Simulation summary

[HSE06+D3] rhombohedral CsLiO (#166): unit cell volume (hexagonal axes, 18 atoms) = 325.8 Å³
[r2SCAN] SrMg2Ir4Si4 (I-42m): volume of the conventional unit cell = 393.4 Å³, number of atoms in the cell = 22
[r2SCAN] trigonal AlN5Ni2Zr2 (#156): cell volume V (Z = 1) = 130.7 Å³
[r2SCAN] monoclinic BCuF5 (#14): volume of the unit cell (Z = 4) = 351.1 Å³
[PBEsol] cubic La3SSc (#221): conventional cell volume (5 atoms) = 164.5 Å³, volume per atom = 32.91 Å³
[r2SCAN+rVV10] rhombohedral ScSe2Tl (#166): unit cell volume (hexagonal axes, Z = 3) = 308.4 Å³, volume per atom = 25.70 Å³
[PBEsol] cubic CSc3Zn (#221): conventional cell volume (5 atoms) = 88.80 Å³
[PBEsol] orthorhombic Pb5SiSn2 (#25): volume of the unit cell = 292.2 Å³, number of atoms in the cell = 8